Computed values

crystal  symmetry  system  method  remark  result
LuSc2Se6  P-3m1  -  r2SCAN+rVV10, from the optical spectrum  -  free-carrier plasma energy 1.79 eV
Cs2Pd3S4  Fmmm  -  r2SCAN+rVV10  -  square root of the a-axis mean-square displacement of Cs at 298 K 0.142 angstrom; square root of the b-axis mean-square displacement of Cs at 298 K 0.144 angstrom; square root of the c-axis mean-square displacement (MSD) of Cs at 298 K 0.148 angstrom; square root of the a-axis mean-square displacement of Pd at 298 K 0.107 angstrom; square root of the b-axis mean-square displacement of Pd at 298 K 0.100 angstrom; square root of the c-axis mean-square displacement (MSD) of Pd at 298 K 0.130 angstrom
platinum (111)/tin dioxide (101)  -  -  r2SCAN+rVV10 with HSE06 band edges  -  n-type Schottky barrier 0.49 eV
beta-Ga2O3  C2/m  Al on Ga's site next to N on O's site  r2SCAN  -  pairing energy (Al_Ga^{0} + N_O^{1+} ⇌ (Al_Ga-N_O)^{1+}, energy cost of separating the pair) -0.08 eV; pairing energy (Al_Ga^{0} + N_O^{0} ⇌ (Al_Ga-N_O)^{0}, energy cost of separating the pair) -0.12 eV; pairing energy (Al_Ga^{0} + N_O^{1-} ⇌ (Al_Ga-N_O)^{1-}, energy cost of separating the pair) -0.17 eV
Li8Ge  I4/mmm  -  mBEEF  -  E_f -0.17 eV atom⁻¹
Mg2Hg2SSe3  P3m1  -  PET-OMat-S+D3(BJ) (machine-learned potential)  -  elastic stiffness constant C44 13.46 GPa; Hill-averaged Poisson ratio 0.370; longitudinal sound velocity vl (polycrystalline) 3.545 km/s; transverse sound velocity vt of the polycrystalline aggregate 1.611 km/s; θD from the mean sound velocity 180.7 K
Ca2YNbO6  P2_1/c  -  r2SCAN  -  electron Fröhlich coupling constant 3.16; polaron binding energy for electrons 230 meV; hole polaron coupling constant (Froehlich alpha) 6.82; average energy of the polar longitudinal-optic modes 70 meV
CaTiO3 (calcium titanate)  Cmcm  conduction electrons  HSE06 + spin-orbit coupling  -  highest power factor normalised by the relaxation time at 300 K 18 ×10¹⁰ W/(m K² s); highest power factor normalised by the relaxation time at 600 K 55 ×10¹⁰ W/(m K² s); highest power factor normalised by the relaxation time at 900 K 92 ×10¹⁰ W/(m K² s)
Mn6CoGe  Amm2  -  r2SCAN  -  bulk modulus B0 91 GPa
Cs3TlGa2O6  C2/m  -  HSE06  -  mass density 7.386 g/cm³; mean nearest-neighbour (NN) spacing 2.317 angstrom; lattice constant a 5.731 angstrom; b-axis lattice constant 9.932 angstrom; cell length c 6.893 angstrom; cell angle beta (conventional cell) 106.1 °
Hf2AlB2  Cmmm  -  r2SCAN  -  elastic shear modulus 135 GPa; Young's modulus (Y) 321 GPa; transverse contraction ratio 0.19; mass density 10.3 g/cm³; K 173 GPa; universal anisotropy index A^U 0.70
Ba3Nb2O2(PO4)4  P-1  conduction electrons  r2SCAN + spin-orbit coupling  The electrons are so heavy that they may hop rather than move in bands, which the calculation assumes  Seebeck coefficient (1e+18 cm⁻³ doping, 300 K) -757 uV/K; Seebeck coefficient (1e+19 cm⁻³ doping, 300 K) -558 uV/K; Seebeck coefficient (1e+20 cm⁻³ doping, 300 K) -359 uV/K; Seebeck coefficient (1e+21 cm⁻³ doping, 300 K) -153 uV/K